{"compound": "AgSn", "space_group": "P6₃/mmc", "method": "r2SCAN", "plasma energy ħω_p [eV]": 7.72, "RMS Fermi velocity [×10⁵ m/s]": 12.2, "bulk resistivity × electron mean free path [×10⁻¹⁶ Ω m²]": 10.2, "ħω_p,min [eV]": 7.00, "plasma frequency along the direction where it is highest [eV]": 8.05, "electrical resistivity times electron mean free path (ρ·λ) for transport along the best axis [×10⁻¹⁶ Ω m²]": 9.49}
{"compound": "YAl₃N₄", "space_group": "Cm", "method": "r2SCAN", "remark": "without LO-TO splitting", "maximum zone-center phonon frequency (no LO-TO splitting) [1/cm]": 749}
{"compound": "Y2Cu5Zn5", "space_group": "Pmmm", "method": "r2SCAN", "volume per atom [Å³ per atom]": 16}
{"compound": "Ir₂VGa", "space_group": "P4/mmm", "method": "r2SCAN+SOC", "magnetocrystalline anisotropy coefficient [MJ/m³]": 0.45, "MAE [meV per magnetic atom]": 0.15}
{"compound": "NbMo(001) slab", "space_group": "Pm3̄m", "method": "r2SCAN", "vacuum work function [eV]": 3.5}
{"compound": "MgCdSe2", "space_group": "Pna21", "method": "Meep, on r2SCAN+rVV10 with the gap of HSE06", "efficiency of one zone of a flat lens at a wavelength of 633 nm [%]": 49.4}
{"compound": "AuAl₅Te₈", "space_group": "P4̄2m", "system": "300 K", "method": "r2SCAN+rVV10", "lattice thermal conductivity [W m⁻¹ K⁻¹]": 1.2, "monoisotopic lattice thermal conductivity [W m⁻¹ K⁻¹]": 1.2, "lattice contribution to the thermal conductivity with 100 nm grains [W m⁻¹ K⁻¹]": 0.95, "phonon thermal diffusivity [mm²/s]": 0.92, "isochoric heat capacity per unit volume [MJ/(m³ K)]": 1.26, "Cv-weighted anharmonic phonon linewidth as % of frequency": 2.9}
{"compound": "Na₂OsCl₆", "space_group": "R3̄", "system": "-1.5% isotropic strain within the (0001) plane", "method": "r2SCAN+rVV10", "remark": "doubtful", "lattice parameter a [Å]": 6.572}
{"compound": "CuGa₃As₂Se₂", "space_group": "P4̄m2", "system": "O(As)", "method": "r2SCAN with HSE06 band edges", "remark": "further charges may be stable", "unpaired electron number in the q = 0 state": 1, "unpaired electron number in the q = -1 state": 0.00}
{"compound": "tetragonal BiOCl", "system": "v(O), under the most favorable growth conditions for the defect", "method": "r2SCAN+rVV10 with HSE06 band edges", "remark": "further charges may be stable", "E_form at the VBM (q = +2) [eV]": -3.43, "E_form at the VBM (q = +1) [eV]": -0.90, "E_form at the VBM (q = 0) [eV]": 1.44, "E_form at the VBM (q = -1) [eV]": 5.17, "E_form at the VBM (q = -2) [eV]": 8.93, "E_form at the VBM (q = -3) [eV]": 12.72}
{"compound": "Fr₃NaLi₂(BO₃)₂", "space_group": "P1̄", "method": "r2SCAN", "distance to the convex hull [meV per atom]": 0.0, "ρ [g/cm³]": 5.52, "formation energy per atom including spin-orbit coupling [eV atom⁻¹]": -2.168}
{"compound": "monolayer WSe₂ on an Y(0001) electrode", "method": "r2SCAN+rVV10 with HSE06 band edges", "remark": "this method failed a lab check: a barrier's change between two contacts, against spectra", "n-SBH [eV]": 0.847, "p-SBH [eV]": 0.903}
{"compound": "Mg3CuAu12", "space_group": "P4/mmm", "method": "r2SCAN", "Vzz(Cu) [×10²¹ V/m²]": 0.23, "asymmetry parameter of the electric field gradient at Cu": 0.00, "modulus of the copper nuclear quadrupole coupling e²Qq/h [MHz]": 1.23, "highest Cu NQR frequency [MHz]": 0.616}
{"compound": "C₁₂H₁₀Cl₂HgN₂O₄", "space_group": "P1̄", "system": "-4.5% equibiaxial strain in (001), other strain components zero", "method": "r2SCANh", "calculated energy gap [eV]": 3.2}
{"compound": "SiO₂", "space_group": "P1", "system": "Br(O) (site 3 of 8), substituted fraction x = 1/32", "method": "HSE06", "remark": "doubtful: it includes the strain energy of another functional's geometry", "substitutional energy [eV]": 5.6}
{"compound": "Sr₂PtGa₄Sn₂", "space_group": "I4/mmm", "method": "r2SCAN", "modulus of the gallium nuclear quadrupole coupling e²Qq/h [MHz]": 15.3, "highest Ga NQR frequency [MHz]": 8.10, "Vzz(Sn) [×10²¹ V/m²]": 1.27, "asymmetry parameter of the electric field gradient at Sn": 0.00}
{"compound": "CsIrSe₂", "space_group": "R3̄m", "system": "constrained to the CsIrS₂ lattice", "method": "r2SCAN", "lowest optical phonon frequency at Γ (imaginary shown as negative) [1/cm]": 75.60, "direction-averaged optical dielectric constant": 9.556, "direction-averaged n(0)": 3.091}
{"compound": "PbYCuS₃", "space_group": "Pnma", "system": "300 K", "method": "r2SCAN", "wavenumber below which vibrational modes carry 50% of the heat current [1/cm]": 82, "wavenumber below which vibrational modes carry 90% of the heat current [1/cm]": 157}
{"compound": "Mg₁₄CoAlO₁₆", "space_group": "Pmmm", "method": "r2SCAN+U shifted to the HSE06 gap", "calculated absorption onset relative to the band gap [eV]": 3.13, "energy at which direct absorption first reaches 10 per micrometre [eV]": 6.19, "direct contribution to the absorption coefficient at 589 nm [per μm]": 0.00, "maximum theoretical PV efficiency for a 0.5-micrometer-thick absorber (direct absorption only) [%]": 0.3}
{"compound": "InSb(110) (F4̄3m) deposited on SrTiO₃(110) (Pm3̄m), lattice match 2", "method": "r2SCAN+rVV10", "work of separation per unit area [J m⁻²]": 0.400, "shortest film–substrate distance [Å]": 2.04, "interface dipole barrier [eV]": -0.118}
{"compound": "Zn₀.₃₇₅Cd₀.₆₂₅S₀.₅₆₂₅Se₀.₄₃₇₅/AlAs interface, pseudomorphic on GaAs(110)", "method": "HSE06+SOC", "valence band step from the second layer to the first layer [eV]": -0.675, "calculated band gap Eg of the first layer [eV]": 1.975, "calculated band gap Eg of the second layer [eV]": 1.969}
{"compound": "La₄N₂SeS₂", "space_group": "C2/m", "method": "r2SCAN+rVV10", "Se 4p orbital occupancy per atom": 4.5, "band center ε_4p − E_VBM of occupied Se states [eV]": -2.32, "S 3p orbital occupancy per atom": 4.8, "band center ε_3p − E_VBM of occupied S states [eV]": -1.91}
{"compound": "CoB₄O₇", "space_group": "Cmcm", "system": "300 K", "method": "r2SCAN+U", "lattice thermal conductivity [W m⁻¹ K⁻¹]": 22, "monoisotopic lattice thermal conductivity [W m⁻¹ K⁻¹]": 22, "lattice contribution to the thermal conductivity with 100 nm grains [W m⁻¹ K⁻¹]": 11, "phonon thermal diffusivity [mm²/s]": 8.0, "isochoric heat capacity per unit volume [MJ/(m³ K)]": 2.75, "Cv-weighted anharmonic phonon linewidth as % of frequency": 0.85}
{"compound": "Al₂₄.₆Sr₁₂.₉Si₄.₂O₅₈.₂ glass", "method": "r2SCAN+rVV10", "remark": "a learned potential made the glass", "mean Born effective charge of aluminum [e]": 2.54, "mean Born effective charge of oxygen [e]": -1.83, "mean Born effective charge of silicon [e]": 2.98, "mean Born effective charge of strontium [e]": 2.42}
{"compound": "SrV₂O₆", "space_group": "P3̄1m", "method": "r2SCAN+SOC", "thermopower S (undoped, T = 900 K) [uV/K]": -320}
{"compound": "TmFe2O4", "space_group": "C2/m", "method": "HSE06", "remark": "4f moments left out", "maximum absolute site-projected moment within Fe spheres [Bohr magnetons]": 3.88, "maximum absolute site-projected moment within O spheres [Bohr magnetons]": 0.21}
{"compound": "monoclinic ZrO2", "space_group": "P21/c", "system": "C on O's site next to La on Zr's site", "method": "HSE06", "metastable ε(0/1+) − Ev [eV]": 2.93, "metastable Ec − ε(0/1+) [eV]": 2.28, "metastable ε(2-/1-) − Ev [eV]": 3.89, "metastable Ec − ε(2-/1-) [eV]": 1.32, "metastable ε(3-/2-) − Ev [eV]": 3.38, "metastable Ec − ε(3-/2-) [eV]": 1.83}
{"compound": "AgAu6Ga", "space_group": "P4/mmm", "method": "r2SCAN", "real relative permittivity (n² − k²) at 633 nm": -11, "ε2 at 633 nm": 5.5}
{"compound": "Ni(111) on YTaO₄(010) (M′-fergusonite type)", "method": "r2SCAN+rVV10", "equilibrium interfacial distance d0 [Å]": 2.03}
{"compound": "CSe₂", "space_group": "P4₂/mnm", "method": "HSE06+D3", "calculated energy gap [eV]": 3.3}
{"compound": "La₂ScPd₃Ge₄", "space_group": "P4̄m2", "method": "r2SCAN", "Fermi-level DOS projected onto La 5d orbitals (per eV per La atom)": 0.39, "Fermi-level DOS projected onto La 4f orbitals (per eV per La atom)": 0.074, "Fermi-level DOS projected onto Sc 3d orbitals (per eV per Sc atom)": 0.56, "Fermi-level DOS projected onto Pd 4d orbitals (per eV per Pd atom)": 0.24, "Fermi-level DOS projected onto Ge 4s orbitals (per eV per Ge atom)": 0.040, "Fermi-level DOS projected onto Ge 4p orbitals (per eV per Ge atom)": 0.34}
{"compound": "Cs₃NaSe₄", "space_group": "Immm", "method": "r2SCAN", "E_f [eV atom⁻¹]": -1.1}